First-principles data

Formula & Space group & Method & Remark & Result & experimental value \\
\hline
Sc5Te2 & No. 63 & r²SCAN & - & logarithmic volume derivative of the magnetic moment 2.68; bulk modulus B 69.3 GPa & - \\
La4Ag2ZnAl & No. 166 & r²SCAN & - & logarithmic volume derivative of the magnetic moment -2.60; bulk modulus B 51.1 GPa & - \\
Nb6PtSn & No. 200 & r²SCAN & - & logarithmic volume derivative of the magnetic moment 5.11 & - \\
europium (Eu) & No. 67 & r²SCAN & - & logarithmic volume derivative of the magnetic moment -0.01; bulk modulus B 15.2 GPa & Eu (bcc, Im-3m): bulk modulus = 8.3 GPa (300 K) \\
CrMn5Co2 & No. 139 & r²SCAN & - & logarithmic volume derivative of the magnetic moment 0.78; bulk modulus B 109 GPa & - \\
NdFe2Si2 & No. 139 & r²SCAN & 4f moments left out & logarithmic volume derivative of the magnetic moment 0.66; bulk modulus B 120 GPa & - \\
VAl28 & No. 217 & r²SCAN & - & logarithmic volume derivative of the magnetic moment 1.60; bulk modulus B 86.6 GPa & - \\
CrRh2Zn & No. 123 & r²SCAN & - & logarithmic volume derivative of the magnetic moment 0.98; bulk modulus B 198 GPa & - \\
nickel (Ni) & No. 166 & r²SCAN & - & logarithmic volume derivative of the magnetic moment 0.69; bulk modulus B 212 GPa & Ni (fcc, Fm-3m): bulk modulus = 180 GPa (approximate value) \\
La2Co4Ge3Sb & No. 99 & r²SCAN & - & logarithmic volume derivative of the magnetic moment 1.85; bulk modulus B 100 GPa & - \\
Ti5WCo4 & No. 123 & r²SCAN & - & logarithmic volume derivative of the magnetic moment 2.07; bulk modulus B 166 GPa & - \\
Ba6TeS4 & No. 63 & r2SCAN+rVV10 & - & logarithmic volume derivative of the magnetic moment 0.30; bulk modulus B 36.5 GPa & - \\
V5Se8 & C2/m & r²SCAN & - & logarithmic volume derivative of the magnetic moment 0.36; bulk modulus B 62.6 GPa & - \\
Sc6CoRh5 & Cmmm & r²SCAN & - & logarithmic volume derivative of the magnetic moment 2.04; bulk modulus B 141 GPa & - \\
Y2ZrNi9 & No. 166 & r²SCAN & - & logarithmic volume derivative of the magnetic moment 4.69; bulk modulus B 155 GPa & - \\
Gd2Ti4O11 & No. 15 & r²SCAN & - & logarithmic volume derivative of the magnetic moment 0.02; bulk modulus B 148 GPa & - \\
CrTaO5 & No. 62 & r2SCAN+U & - & logarithmic volume derivative of the magnetic moment 0.80; bulk modulus B 127 GPa & - \\
AlTa4Te8 & No. 216 & r2SCAN+rVV10 & - & logarithmic volume derivative of the magnetic moment 5.60; bulk modulus B 69.0 GPa & - \\
Ca5Zn2Bi & I4/mcm & r²SCAN & - & logarithmic volume derivative of the magnetic moment -0.73; bulk modulus B 31.1 GPa & - \\
LaCoIrGe2 & I-4m2 & r²SCAN & - & logarithmic volume derivative of the magnetic moment 2.12; bulk modulus B 116 GPa & - \\
Co3Mn3S8 & No. 166 & r²SCAN & - & logarithmic volume derivative of the magnetic moment 0.46; bulk modulus B 91.1 GPa & - \\
MnCoAl12 & Amm2 & r²SCAN & - & logarithmic volume derivative of the magnetic moment 7.59; bulk modulus B 106 GPa & - \\
VAlB4 & No. 71 & r²SCAN & - & logarithmic volume derivative of the magnetic moment 4.32; bulk modulus B 212 GPa & - \\
Co5Ru & No. 38 & r²SCAN & - & logarithmic volume derivative of the magnetic moment 0.87; bulk modulus B 229 GPa & - \\